compound & symmetry & system & functional & remark & result \\
\hline
Al$_3$CoIrNiZr$_3$ & P$\bar{6}$2m, no. 189 & - & r2SCAN+rVV10 & doubtful: it includes the strain energy of another functional's geometry & energy difference ΔE with respect to the P$\bar{6}$ ordered configuration 0.504 meV/atom \\
C$_6$H$_4$O$_2$N$_2$ & P$\bar{1}$, no. 2 & - & r2SCAN+rVV10 & - & mean atoms-in-molecules (AIM) charge on C 0.16 e; mean atoms-in-molecules (AIM) charge on H 0.10 e; mean atoms-in-molecules (AIM) charge on O -0.42 e; mean atoms-in-molecules (AIM) charge on N -0.27 e \\
Ba$_2$Se$_6$Tl$_3$U & C2/m, no. 12 & - & r2SCAN+rVV10 & - & enthalpy of formation -1.39 eV atom⁻¹ \\
Al$_2$LaZn$_2$ & I4/mmm, no. 139 & (103)-oriented surface & r²SCAN & - & E$_{surf}$ 1.35 J m⁻² \\
Ca$_2$O$_{10}$Si$_2$SnTi & P$\bar{1}$, no. 2 & Pr$_{Ca}$ defect, under the most favorable growth conditions for the defect & r2SCAN with HSE06 band edges & further charges may be stable & formation energy at the VBM for charge state +1 -3.23 eV \\
barium aluminum oxide & Ama2, no. 40 & - & r²SCAN & signs depend on the cell's orientation & piezo constant e15 -0.27 C/m²; piezo constant e24 -0.01 C/m²; piezo constant e31 0.72 C/m²; piezo constant e32 0.05 C/m²; piezo constant e33 -0.63 C/m² \\
AlMg$_5$ & P1, no. 1 & - & r²SCAN & - & optical absorption per unit volume of a small spherical particle in water between 400 and 700 nm 4.5 μm²/μm³; optical absorption per unit volume of a small spherical particle in water between 700 and 1350 nm 1.1 μm²/μm³ \\
MgNi$_3$Zn$_2$ & P4/mmm, no. 123 & - & r²SCAN & - & hyperbolic window width 0.00 eV; average imaginary part of the interband relative permittivity (800–2500 nm) 29 \\
FeMnS$_2$ & P$\bar{4}$m2, no. 115 & - & r2SCAN+rVV10 & - & cell volume per atom 19.0 Å³ per atom \\
FePaMoO$_6$ & #163 & - & r2SCAN+U & - & distance to the convex hull 201 meV/atom; mass per unit volume 7.24 g cm⁻³; formation energy per atom including spin-orbit coupling -2.506 eV atom⁻¹ \\
Hf$_3$Nb$_2$Sb$_3$ & I4cm, no. 108 & - & r²SCAN & - & G-modulus 51 GPa; E 135 GPa \\
B$_4$HLi$_2$Mg & R$\bar{3}$m, no. 166 & - & r²SCAN & - & net spin moment 0.00 Bohr magnetons per atom \\